Computed values

Within r²SCAN, PdSr2F6 (Cmce) (at T = 300 K) is found to have a phonon frequency below which 50% of the heat is carried of 44 cm⁻¹ and a phonon frequency below which 90% of the heat is carried of 143 cm⁻¹.